According to r²SCAN, monoclinic Zr<sub>6</sub>Pd<sub>2</sub>O in P2<sub>1</sub>/c has a plasma energy of 1.34 eV, an rms electron group velocity at E<sub>F</sub> of 1.43 ×10⁵ m/s, a figure of merit ρ<sub>0λ</sub> of 44.0 ×10⁻¹⁶ Ω m², a plasma frequency along the direction where it is lowest of 1.15 eV, a plasma frequency along the direction where it is highest of 1.50 eV and a ρλ product along the best axis of 36.0 ×10⁻¹⁶ Ω m².